When orthorhombic CuAgZr4 (space group No. 65) is calculated with HSE06, the V/N is 21 Å³/atom. We ran r²SCAN on orthorhombic Al3Y2 (space group No. 64) and found that its electronic DOS at the Fermi energy is 0.70 per eV per atom.